DFT results

[DFT-r2SCAN] Mg9CaBa2 [R-3m]: permittivity at 633 nm (ε1) = -10, permittivity at 633 nm (ε2) = 13
[DFT-r2SCAN] Ir5YSi2 [Immm]: permittivity at 633 nm (ε1) = -0.39, permittivity at 633 nm (ε2) = 21
[DFT-r2SCAN] MoMnRh2 [I4/mmm]: permittivity at 633 nm (ε1) = 6.4, permittivity at 633 nm (ε2) = 42
[DFT-r2SCAN] Nb2NiSi2 [C2/m]: permittivity at 633 nm (ε1) = 6.5, permittivity at 633 nm (ε2) = 22
[DFT-r2SCAN] Ga2Cr [P4/mmm]: permittivity at 633 nm (ε1) = 22, permittivity at 633 nm (ε2) = 19
[DFT-r2SCAN] Cu3IrSr2Ge4 [P-4m2]: permittivity at 633 nm (ε1) = -9.6, permittivity at 633 nm (ε2) = 10
[r2SCAN+rVV10] SnBaSe2F [P4/nmm]: permittivity at 633 nm (ε1) = 7.9, permittivity at 633 nm (ε2) = 5.9
[DFT-r2SCAN] CoNi2Be3 [Cmmm]: permittivity at 633 nm (ε1) = -2.3, permittivity at 633 nm (ε2) = 21
[DFT-r2SCAN] ScAg7 [Fm-3m]: permittivity at 633 nm (ε1) = -11, permittivity at 633 nm (ε2) = 18
[DFT-r2SCAN] ZrFe2P2 [I4/mmm]: permittivity at 633 nm (ε1) = 3.4, permittivity at 633 nm (ε2) = 15
[DFT-r2SCAN] ScCo2Sn [Fm-3m]: permittivity at 633 nm (ε1) = 11, permittivity at 633 nm (ε2) = 17
[r2SCAN+rVV10] AgPdBa2Sb2 [P-6m2]: permittivity at 633 nm (ε1) = 6.6, permittivity at 633 nm (ε2) = 9.3
[DFT-r2SCAN] Ga3PdSc3Ge2 [P-62m]: permittivity at 633 nm (ε1) = 10, permittivity at 633 nm (ε2) = 24
[DFT-r2SCAN] Ca8CuN2 [C2/m]: permittivity at 633 nm (ε1) = -1.2, permittivity at 633 nm (ε2) = 5.0
[DFT-r2SCAN] Al6ScY [P-6m2]: permittivity at 633 nm (ε1) = 2.1, permittivity at 633 nm (ε2) = 30
[DFT-r2SCAN] Al4Cu2Sc3 [C2/m]: permittivity at 633 nm (ε1) = -3.3, permittivity at 633 nm (ε2) = 12